Calculated properties

r²SCAN gives the sodium zinc oxide Na₂ZnO₂ (P2₁/c) (300 K) a frequency below which heat is carried (50%) of 58 cm-1 and a frequency below which heat is carried (90%) of 201 cm-1. r²SCAN with HSE06 band edges gives the point defect Hᵢ in monoclinic BiO₃Sr (remark: further charges may be stable) a transition level above valence band (+1/-1) of 0.85 eV and a transition level below conduction band (+1/-1) of 0.34 eV. PBEsol gives the yttrium scandium indium nitride Y₃ScIn₂N₆ (Pmmm) a mean electron effective mass of 0.17 electron masses. r²SCAN+rVV10 gives P63/mmc Pt2B(0001) on F-43m ZnS(110) a shortest distance across of 2.38 Å and an interface dipole of 0.439 eV. r²SCAN+rVV10 with HSE06 band edges predicts that a film of magnesium antimonate (001) (P4₂/mnm) on tin diselenide (0001) (P-3m1) has a valence offset (film less substrate) of -1.32 eV and a conduction offset (film less substrate) of 0.680 eV. r²SCAN gives the yttrium scandium germanide Y₃Sc₂Ge₃ (P6₃/mcm) a bulk modulus of 80 GPa. PET-OMat-S (machine-learned potential) predicts that SnB2TiS6 (R-3) (+1% biaxial strain in the (0001) plane, other dimensions held) has a lowest optical phonon at the zone centre (negative if imaginary) of 26.78 cm⁻¹. HISS gives Mn5Ge (P-62m) a density of states within about 0.2 eV of the Fermi level of 0.534 states/eV per atom. r²SCAN gives Mg3Pt3Al (Cmmm) an absorption of a small sphere in water (400 to 700 nm) of 27 μm²/μm³ and an absorption of a small sphere in water (700 to 1350 nm) of 4.4 μm²/μm³. HSE06 gives the point defect Liᵢ in B1 yttrium nitride a transition level above valence band (+1/0) of 1.10 eV and a transition level below conduction band (+1/0) of 0.00 eV. HSE06 with spin–orbit coupling gives electrons in A-type Y2O3 (P-3m1) a Seebeck coefficient at 300 K (doping 1e+18 per cm³) of -523 μV/K, a Seebeck coefficient at 300 K (doping 1e+19 per cm³) of -326 μV/K, a Seebeck coefficient at 300 K (doping 1e+20 per cm³) of -146 μV/K and a Seebeck coefficient at 300 K (doping 1e+21 per cm³) of -54 μV/K. MS2 predicts that intermetallic TiNb₂Ir₄Al (R-3m) (remark: doubtful: it includes the strain energy of another functional's geometry) has a formation energy of -0.54 eV per atom. r²SCAN+U predicts that the strontium niobium vanadium oxide SrNbV₂O₈ (P-3m1) has a width of hyperbolic range of 0.14 eV and a mean interband ε2 from 800 to 2500 nm of 3.9. r²SCAN gives intermetallic Ti₂Sn (P6₃/mmc) (-1.5% axial strain in the [11-20] direction) a density of states within about 0.2 eV of the Fermi level of 0.479 states/eV per atom, an energy relative to the unstrained cell of 2.249 meV/atom and a uniaxial stress, positive in tension of -2.605 GPa. r²SCAN+rVV10 predicts that the ScAlN₂(110) (Pmc2₁) [wurtzite (10-10)]/silicon(110) (Fd-3m) interface, coincidence cell 2 has a work of separation of 2.12 J/m², a shortest distance across of 1.80 Å and an interface dipole of -2.43 eV. r²SCAN predicts that hole self-trapping in fergusonite terbium tantalate has a trapping energy of 0.45 eV, a level above valence band of 1.53 eV, a distortion energy of 1.08 eV and a hopping barrier of 0.20 eV. r²SCAN+rVV10 predicts that the TiRu(100) (Pm-3m)/hafnium silicate (110) (I4₁/amd) interface (remark: this method failed a lab check: work of separation) has a work of separation of 2.15 J/m². PBE gives BiCdClO₂ (P2₁/m) a formation energy of -1.21 eV per atom. r²SCAN gives the copper zinc manganese sulfide Cu₂ZnMnS₄ (I-42m) (300 K) (remark: metallic, and in good metals electrons carry most of the heat; the lattice part leaves out scattering by electrons, so may be too high) a lattice thermal conductivity of 11 W/(m K), an isotopically pure lattice thermal conductivity of 11 W/(m K), a lattice thermal conductivity in 100 nm grains of 4.9 W/(m K), a lattice thermal diffusivity of 5.5 mm²/s, an isochoric heat capacity of 2.03 MJ/(m³ K) and a heat capacity weighted anharmonic linewidth percent of frequency of 2.2. r²SCAN gives the cobalt uranium nitride Co₂UN₂ (Cmcm) a net magnetic moment of 0.55 μB per atom. r²SCAN predicts that CuMg2V2O8 (P21/c) has a volume of 11.1 Å³ per atom. r²SCAN with spin–orbit coupling predicts that the gallium aluminum arsenide GaAl₂As₃ (Cc) has a undoped conductivity over relaxation time (best conducting, 900 K) of 0.00028 ×10¹⁸ per Ω m s, a undoped conductivity over relaxation time (second, 900 K) of 0.00026 ×10¹⁸ per Ω m s and a undoped conductivity over relaxation time (third, 900 K) of 0.00026 ×10¹⁸ per Ω m s. r²SCAN gives potassium orthovanadate (K₃VO₄) (I-42m) a shear modulus of 9.4 GPa, a Young's modulus of 26.1 GPa, a Poisson ratio of 0.38, a density of 2.40 g/cm³, a hydrostatic bulk modulus of 37.8 GPa and a universal anisotropy index of 0.42. r²SCAN predicts that a lanthanum contact to aluminum nitride (10-10) has an interface energy of 0.98 J/m². r²SCAN predicts that Ba3Nb16O23 (Cmmm) (remark: metallic, and in good metals electrons carry most of the heat) has a bulk over shear modulus of 1.81, a longitudinal sound speed of 7.00 km/s, a transverse sound speed of 3.95 km/s, a mean sound speed of 4.39 km/s, a Debye temperature of 556 K and a minimum lattice thermal conductivity of 1.5 W/(m K). HSE06+D3(BJ) predicts that C₁₆H₁₄IN₃S₂ (P1) has a calculated band gap of 3.53 eV. r²SCAN shifted to the HSE06 gap predicts that the yttrium bismuth oxide YBiO₃ (C2/m) has a refractive index at 589 nm (at 5° from c) of 2.21, a refractive index at 589 nm (along b) of 2.25 and a refractive index at 589 nm (nearly perpendicular to the bc plane) of 2.25. r²SCAN shifted to the HSE06 gap predicts that Ba3NiON2 (P4/mmm) has a refractive index at long wavelengths of 2.44, an electronic permittivity of 5.95, a refractive index at 589 nm of 3.02, a birefringence at long wavelengths of 0.285, a birefringence at 589 nm of 0.302 and an onset of direct absorption at 1 per μm of 2.14 eV. PBEsol predicts that Ca2BaTe3 (P-3m1) has a mean electron effective mass of 0.34 electron masses. HSE06 gives AsLa₄NP₂ (Cmcm) a calculated band gap of 0.39 eV. r²SCAN predicts that the lanthanum nickel germanide La₅NiGe₃ (P6₃/mcm) has an interband ε2 (0.5 eV) of 31, an interband ε2 (0.75 eV) of 34, an interband ε2 (1 eV) of 31, an interband ε2 (1.25 eV) of 22, an interband ε2 (1.5 eV) of 21 and an interband ε2 (2 eV) of 18. r²SCAN gives SeSiTh (I4/mmm) an electrons per atom (filled shells, Th 6d) of 2.6, an electrons per atom (filled shells, Th 5f) of 0.6, a band centre from the Fermi level (filled shells, Th 5f) of -2.15 eV, an electrons per atom (filled shells, Si 3p) of 2.6, a band centre from the Fermi level (filled shells, Si 3p) of -2.34 eV and an electrons per atom (filled shells, Se 4p) of 4.4.